Simulation summary

| Compound | Space group | Method | Remark | Result |
|---|---|---|---|---|
| Ta₃VB₄ | Cm | r²SCAN | - | volume of the unit cell (16 atoms) 172.2 Å³ |
| fcc Ag | - | GGA-PBE | - | volume of the unit cell 71.34 Å³; number of atoms in the cell 4 |
| Ru₂CuAl | Fm-3m | HSE | - | unit-cell volume (16 atoms) 206.2 Å³; volume per atom 12.89 Å³ |
| MnAl₂ | I4/mmm | r²SCAN | - | unit cell volume (Z = 2) 84.78 Å³ |
| Hg₂CrO₅ | P2₁/m | r2SCAN+U | - | unit cell volume 253.1 Å³; number of atoms in the cell 16 |
| Mg₃Y₂Mn | P4/mmm | PET-OMat-S (machine-learned potential) | doubtful: it relaxed to a cell whose proportions differ from the given one's by over 8% | unit cell volume (Z = 1) 144.0 Å³ |
| TiVMoCo | F-43m | r²SCAN | - | volume of the unit cell (16 atoms) 217.4 Å³; volume per atom 13.59 Å³ |
| K₂ThSnSeS₃ | Pm | PET-MAD-S 1.6+D3(BJ) (machine-learned potential) | - | cell volume 226.3 Å³; number of formula units Z 1 |
| rutile GeO₂ | P4₂/mnm | DFT-LDA | - | cell volume V 55.20 Å³; number of formula units Z 2 |
| Sr2AuSb | P4/mmm | AM05 | - | unit cell volume 119.1 Å³; number of formula units Z 1; volume per atom 29.78 Å³ |
| NaMg₂AlSe₂S₂ | Fmm2 | vdW-DF2 | doubtful: it relaxed to a cell whose proportions differ from the given one's by over 8% | volume of the conventional unit cell 821.8 Å³; number of formula units Z 4 |
| rhombohedral CuTi₂S₄ | - | r²SCAN | - | volume of the unit cell (hexagonal axes) 1482 Å³; number of formula units Z 12 |